Calculated properties

A lanthanum–vacancy defect pair (La_Hf–V_O) in HfO₂ (Pca2₁, #29) was studied in hybrid DFT (HSE06), where its E_bind (> 0 is attractive) for (La_Hf-V_O) (q = +2) formed from La_Hf (q = 0) + V_O (q = +2) equals 0.96 eV, its E_bind (> 0 is attractive) for (La_Hf-V_O) (q = +1) formed from La_Hf (q = -1) + V_O (q = +2) equals 1.31 eV, its E_bind (> 0 is attractive) for (La_Hf-V_O) (q = 0) formed from La_Hf (q = -1) + V_O (q = +1) equals 1.09 eV and its E_bind (> 0 is attractive) for (La_Hf-V_O) (q = -1) formed from La_Hf (q = -1) + V_O (q = 0) equals 0.36 eV.